Calculations on MgCu6Al8 [R-3] with r2SCAN meta-GGA yield a number of electrons in occupied 3d states per Cu atom of 9.7, an occupied Cu 3d band centre relative to EF of -4.63 eV, a number of electrons in occupied 3p states per Al atom of 2.5 and an occupied Al 3p band centre relative to EF of -4.19 eV. Calculations on La₃GaSe₆ [Cmc2₁, #36] with r²SCAN+rVV10 yield a number of electrons in occupied 4p states per Se atom of 4.6 and a normalized first moment of the occupied Se 4p projected density of states about the VBM of -1.71 eV. Calculations on ZrMnIr₂ [P4/mmm, #123] with r2SCAN meta-GGA yield a number of electrons in occupied 4d states per Zr atom of 3.1, an occupied Zr 4d band centre relative to EF of -3.48 eV, a number of electrons in occupied 3d states per Mn atom of 5.5, an occupied Mn 3d band centre relative to EF of -3.16 eV, a number of electrons in occupied 5d states per Ir atom of 8.1 and an occupied Ir 5d band centre relative to EF of -3.05 eV. With r²SCAN+U+rVV10, we obtain for MnF₄ (manganese tetrafluoride) [C2/c, #15] a number of electrons in occupied 3d states per Mn atom of 4.6, a normalized first moment of the occupied Mn 3d projected density of states about the VBM of -3.78 eV, a number of electrons in occupied 2p states per F atom of 5.5 and a normalized first moment of the occupied F 2p projected density of states about the VBM of -2.61 eV. Calculations on NaHgReO₄ [Cmcm, #63] with r²SCAN+rVV10 yield a number of electrons in occupied 5d states per Hg atom of 10, a normalized first moment of the occupied Hg 5d projected density of states about the VBM of -4.16 eV, a number of electrons in occupied 5d states per Re atom of 3.9, a normalized first moment of the occupied Re 5d projected density of states about the VBM of -5.63 eV, a number of electrons in occupied 2p states per O atom of 4.7 and a normalized first moment of the occupied O 2p projected density of states about the VBM of -3.43 eV. Calculations on CuPtTe₄ [P2/m, #10] with r²SCAN+rVV10 yield a number of electrons in occupied 3d states per Cu atom of 9.6, an occupied Cu 3d band centre relative to EF of -3.37 eV, a number of electrons in occupied 5d states per Pt atom of 8.8, an occupied Pt 5d band centre relative to EF of -4.30 eV, a number of electrons in occupied 5s states per Te atom of 1.9 and an occupied Te 5s band centre relative to EF of -11.62 eV. Calculations on La2Cu2I [P-6m2] with r²SCAN+rVV10 yield a number of electrons in occupied 5p states per I atom of 5.2 and an occupied I 5p band centre relative to EF of -5.08 eV. With r2SCAN meta-GGA, we obtain for MoRhPdPt [P4mm, #99] a number of electrons in occupied 4d states per Mo atom of 5.1, an occupied Mo 4d band centre relative to EF of -3.16 eV, a number of electrons in occupied 4d states per Rh atom of 8.2, an occupied Rh 4d band centre relative to EF of -2.98 eV, a number of electrons in occupied 4d states per Pd atom of 9.3 and an occupied Pd 4d band centre relative to EF of -2.70 eV.